{"formula": "spinel Y2CdSe4", "sg": "Fd-3m", "xc": "r2SCAN+rVV10", "square root of the per-axis mean-square displacement (MSD) of Y at 298 K [Å]": 0.109, "square root of the per-axis mean-square displacement (MSD) of Cd at 298 K [Å]": 0.118, "square root of the per-axis mean-square displacement (MSD) of Se at 298 K [Å]": 0.108}
{"formula": "monoclinic bismuth iridium bromide (BiIrBr6)", "sg": "#5", "xc": "HSE06", "calculated minimum direct band gap [eV]": 2.75, "calculated band gap including spin-orbit coupling [eV]": 2.13, "calculated lowest direct energy gap with spin–orbit effects [eV]": 2.20}
{"formula": "monoclinic rubidium barium neptunium telluride (Rb2BaNpTe4)", "sg": "#10", "xc": "r2SCAN+rVV10", "hole eff. mass (a direction) [m_0]": 0.45, "m_h* (∥ b) [m_0]": 3.0}
{"formula": "Sr2NiCuSb2", "sg": "P-6m2", "xc": "HSE06", "min. optical phonon freq. at Γ (imag. as negative) [cm⁻¹]": 61.40}
{"formula": "half-Heusler DyNiSb", "xc": "r2SCAN", "remark": "signs depend on the cell's orientation", "electronic term of the EO tensor element r41 [pm/V]": 2.89}
{"formula": "Zr3Ge", "sg": "P42/n", "case": "at 600 K", "xc": "r2SCAN", "upper cut-off frequency enclosing 50% of the integrated spectral thermal conductivity κ(ω) for 100 nm grains [cm⁻¹]": 62, "upper cut-off frequency enclosing 90% of the integrated spectral thermal conductivity κ(ω) for 100 nm grains [cm⁻¹]": 147}
{"formula": "orthorhombic Nd-Ni-In compound NdNi2In", "sg": "#51", "xc": "r2SCAN", "free-carrier plasma energy without interband screening [eV]": 3.73, "minimum unscreened ħω_p over polarizations [eV]": 3.26, "lowest plasmon energy [eV]": 12.47, "Q_LSP (−ε′/ε″) at 633 nm": 0.12, "total solar absorptance of an opaque surface [%]": 39, "daylight transmittance of a 10 nm film [%]": 24}
{"formula": "monoclinic ordered SiTe0.75Se0.25", "sg": "#13", "xc": "r2SCAN+rVV10", "heat of formation [eV/atom]": 0.23}
{"formula": "hexagonal Hf2CAs", "sg": "#194", "xc": "r2SCAN", "5d orbital population per Hf atom (occupied states)": 2.9, "2p orbital population per C atom (occupied states)": 3.4, "DOS-weighted average of E − E_F over occupied C 2p states [eV]": -3.44, "4s orbital population per As atom (occupied states)": 1.5, "DOS-weighted average of E − E_F over occupied As 4s states [eV]": -11.27, "4p orbital population per As atom (occupied states)": 3.8}
{"formula": "monoclinic Zr-Ag compound ZrAg5", "sg": "#12", "xc": "r2SCAN", "stiffness coefficient c44 [GPa]": 45.0, "stiffness coefficient c55 [GPa]": 30.9, "stiffness coefficient c66 [GPa]": 22.9, "stiffness coefficient c15 [GPa]": -8.7, "stiffness coefficient c25 [GPa]": -8.0, "stiffness coefficient c35 [GPa]": 16.9}
{"formula": "tetragonal Zr-Pd-In-Bi compound Zr2Pd2InBi", "sg": "#122", "xc": "HSE06 + SOC", "undoped conductivity σ along lattice vector a divided by scattering time τ at 300 K [×10¹⁸ per Ω m s]": 6.6e-05, "undoped conductivity σ along lattice vector a divided by scattering time τ at 600 K [×10¹⁸ per Ω m s]": 0.046, "undoped conductivity σ along lattice vector a divided by scattering time τ at 900 K [×10¹⁸ per Ω m s]": 0.52, "c-axis electrical conductivity per relaxation time σ/τ of the undoped material at 300 K [×10¹⁸ per Ω m s]": 5.8e-05, "c-axis electrical conductivity per relaxation time σ/τ of the undoped material at 600 K [×10¹⁸ per Ω m s]": 0.043, "c-axis electrical conductivity per relaxation time σ/τ of the undoped material at 900 K [×10¹⁸ per Ω m s]": 0.48}
{"formula": "V3Ta5", "sg": "P4/mmm", "case": "+2% biaxial strain in the (001) plane, other dimensions held", "xc": "r2SCAN", "nearest-neighbor distance averaged over all atoms [Å]": 2.771, "minimum distance from V to its nearest neighbors [Å]": 2.763, "longest center-to-vertex distance in the V coordination polyhedron [Å]": 2.787}
{"formula": "monoclinic AlVO4 (aluminium orthovanadate)", "sg": "#12", "xc": "r2SCAN", "heat of formation [eV/atom]": -2.85}
{"formula": "CuZnP", "sg": "R3m", "xc": "r2SCAN", "size of the Zn NMR quadrupolar coupling C_Q [MHz]": 10.2, "highest ν_NQR(Zn) [MHz]": 3.06, "zz component of the P electric-field-gradient tensor in its principal axis system [×10²¹ V/m²]": 0.24, "EFG asymmetry (P)": 0.03}
{"formula": "triclinic C17H18ClNO", "sg": "#2", "xc": "r2SCAN+rVV10", "zz component of the O electric-field-gradient tensor in its principal axis system [×10²¹ V/m²]": -16.6, "EFG asymmetry (O)": 0.07, "size of the O NMR quadrupolar coupling C_Q [MHz]": 10.3, "highest ν_NQR(O) [MHz]": 3.09, "zz component of the N electric-field-gradient tensor in its principal axis system [×10²¹ V/m²]": -6.35, "EFG asymmetry (N)": 0.14}
{"formula": "orthorhombic Na2Se·5H2O", "sg": "#63", "xc": "HSE06", "calculated minimum direct band gap [eV]": 4.34, "calculated band gap including spin-orbit coupling [eV]": 4.27}
{"formula": "monoclinic La6Sb2AsSe3", "sg": "#12", "xc": "r2SCAN+rVV10", "absorption cross section per particle volume (C_abs/V) for a small sphere immersed in water, 400 to 700 nm [μm²/μm³]": 11, "absorption cross section per particle volume (C_abs/V) for a small sphere immersed in water, 700 to 1350 nm [μm²/μm³]": 17}
{"formula": "orthorhombic Sc-Cu-Ga compound ScCu5Ga7", "sg": "#44", "xc": "r2SCAN", "absorption cross section per particle volume (C_abs/V) for a small sphere immersed in water, 400 to 700 nm [μm²/μm³]": 9.1, "absorption cross section per particle volume (C_abs/V) for a small sphere immersed in water, 700 to 1350 nm [μm²/μm³]": 3.6}
{"formula": "cubic ordered Mg0.75Zn0.25Te", "sg": "#215", "case": "interstitial Te (Te_i)", "xc": "r2SCAN+rVV10 with HSE06 band edges", "N_unpaired (q = +2)": 0.00, "N_unpaired (q = +1)": 1, "N_unpaired (q = 0)": 0.00, "N_unpaired (q = -2)": 0.00}
{"formula": "RuBiSe", "sg": "P21/c", "xc": "PET-OMat-S (machine-learned potential)", "G_Hill [GPa]": 62.26, "Hill Young's modulus E_H [GPa]": 156.7, "ν_H": 0.259, "polycrystalline longitudinal elastic wave velocity v_l [km s⁻¹]": 4.383, "aggregate shear-wave velocity V_S [km s⁻¹]": 2.501, "Debye temperature from elastic wave velocities [K]": 297.0}
{"formula": "monoclinic CaPbGeO5", "sg": "#15", "xc": "HSE06", "calculated band gap [eV]": 2.95}
{"formula": "tetragonal gold iron iodide (AuFeI4)", "sg": "#82", "case": "at the lattice parameters of AgFeI4", "xc": "r2SCAN", "nearest-neighbor distance averaged over all atoms [Å]": 2.603, "avg. NN distance at the Au site (4 neighbors) [Å]": 2.787}
{"formula": "Y2Mg6Zr", "sg": "P6/mmm", "xc": "r2SCAN", "width of the hyperbolic frequency range [eV]": 0.00, "average interband ε₂ between 800 and 2500 nm": 39}
{"formula": "amorphous Ge0.9Y0.1O1.95 on GaN", "xc": "r2SCAN with hybrid band edges", "remark": "a learned potential made the glass; this method failed a lab check: barrier for electrons", "band offset CBM(Ge0.9Y0.1O1.95) − CBM(GaN) [eV]": 0.938}